Computed values

Task: estimate the r2SCAN+U result for monoclinic chromium protactinium neptunium oxide Cr2PaNpO8 (C2).
Answer: effective density of states for holes at T = 300 K 5.4e+19 cm^-3, valence-band separation E_v1 − E_v2 within the VBM spin channel 0.18 eV and energy separation between the spin-up and spin-down valence-band maxima 0.27 eV

Q: What does r2SCAN give for rhombohedral francium copper zirconium fluoride Fr2Cu3ZrF12 (R-3m)?
A: The effective density of states for holes at T = 300 K is 5.1e+20 cm^-3, the valence-band separation E_v1 − E_v2 within the VBM spin channel is 0.03 eV and the energy separation between the spin-up and spin-down valence-band maxima is 0.04 eV.

Q: What does r2SCAN+U give for monoclinic ordered TlW1.5Mo0.5O6 (C2/m)?
A: The effective density of states for holes at T = 300 K is 2.6e+19 cm^-3, the valence-band separation E_v1 − E_v2 within the VBM spin channel is 0.16 eV and the energy separation between the spin-up and spin-down valence-band maxima is 1.98 eV.

Q: What does r2SCAN give for monoclinic rubidium potassium plutonium oxide Rb2K3PuO6 (C2/m)?
A: The effective density of states for holes at T = 300 K is 6e+20 cm^-3, the valence-band separation E_v1 − E_v2 within the VBM spin channel is 0.00 eV and the energy separation between the spin-up and spin-down valence-band maxima is 0.08 eV.

Q: What does r2SCAN+U+rVV10 give for monoclinic potassium titanium chloride KTiCl4 (C2/c)?
A: The effective density of states for holes at T = 300 K is 1.3e+20 cm^-3, the valence-band separation E_v1 − E_v2 within the VBM spin channel is 0.00 eV and the energy separation between the spin-up and spin-down valence-band maxima is 1.73 eV.

Q: What does r2SCAN give for Ba2RhNpS6 (C2/m)?
A: The effective density of states for holes at T = 300 K is 1.2e+20 cm^-3, the valence-band separation E_v1 − E_v2 within the VBM spin channel is 0.00 eV and the energy separation between the spin-up and spin-down valence-band maxima is 0.23 eV.

Task: estimate the r2SCAN+U+rVV10 result for Li2CaMnCl8 (P-1).
Answer: effective density of states for holes at T = 300 K 2.6e+20 cm^-3, valence-band separation E_v1 − E_v2 within the VBM spin channel 0.03 eV and energy separation between the spin-up and spin-down valence-band maxima 0.04 eV

Q: What does r2SCAN+U give for monoclinic barium lanthanum tungsten oxide Ba2LaWO6 (P21/c)?
A: The effective density of states for holes at T = 300 K is 3.6e+20 cm^-3, the valence-band separation E_v1 − E_v2 within the VBM spin channel is 0.00 eV and the energy separation between the spin-up and spin-down valence-band maxima is 2.40 eV.

Task: estimate the r2SCAN result for monoclinic Pb4EuSb3O13 (Cm).
Answer: effective density of states for holes at T = 300 K 2.1e+20 cm^-3, valence-band separation E_v1 − E_v2 within the VBM spin channel 0.03 eV and energy separation between the spin-up and spin-down valence-band maxima 0.43 eV

Task: estimate the r2SCAN+U result for orthorhombic rubidium barium manganese oxide RbBaMnO4 (Pnma).
Answer: effective density of states for holes at T = 300 K 1.6e+20 cm^-3, valence-band separation E_v1 − E_v2 within the VBM spin channel 0.00 eV and energy separation between the spin-up and spin-down valence-band maxima 1.25 eV

Task: estimate the r2SCAN+U result for monoclinic Na3LiCoTeO6 (C2).
Answer: effective density of states for holes at T = 300 K 8.9e+20 cm^-3, valence-band separation E_v1 − E_v2 within the VBM spin channel 0.03 eV and energy separation between the spin-up and spin-down valence-band maxima 0.09 eV

Q: What does r2SCAN+U give for orthorhombic lithium nickel manganese oxide LiNiMnO4 (Imma)?
A: The effective density of states for holes at T = 300 K is 7.1e+19 cm^-3, the valence-band separation E_v1 − E_v2 within the VBM spin channel is 0.01 eV and the energy separation between the spin-up and spin-down valence-band maxima is 1.28 eV.

Task: estimate the r2SCAN+U result for monoclinic rubidium nickel fluoride Rb2Ni3F8 (C2/m).
Answer: effective density of states for holes at T = 300 K 5.6e+20 cm^-3, valence-band separation E_v1 − E_v2 within the VBM spin channel 0.08 eV and energy separation between the spin-up and spin-down valence-band maxima 0.01 eV

Q: What does r2SCAN+U give for FrCoFeF6 (Imma)?
A: The effective density of states for holes at T = 300 K is 3.8e+20 cm^-3, the valence-band separation E_v1 − E_v2 within the VBM spin channel is 0.00 eV and the energy separation between the spin-up and spin-down valence-band maxima is 0.48 eV.

Task: estimate the r2SCAN+rVV10 result for triclinic C12H32CuLi2O18 (P1).
Answer: effective density of states for holes at T = 300 K 5.9e+20 cm^-3, valence-band separation E_v1 − E_v2 within the VBM spin channel 0.68 eV and energy separation between the spin-up and spin-down valence-band maxima 0.58 eV